First-principles data

At the r2SCAN level, the S 2p XPS peak of Rh2S3 (Pbcn) (reference: 2H-TaS2, in space group 194) shows a core-level binding energy referenced to the VBM of 161.90 eV, a core-level shift (CLS) of 1.09 eV, an initial-state contribution to the core-level shift of 1.26 eV and a screening correction to the initial-state core-level shift of -0.17 eV.

According to r2SCAN, SnZn2Ir4Ti (P4/mmm) has a C_abs/V of a small sphere in water (400–700 nm) of 9.7 μm²/μm³ and a C_abs/V of a small sphere in water (700–1350 nm) of 5.0 μm²/μm³.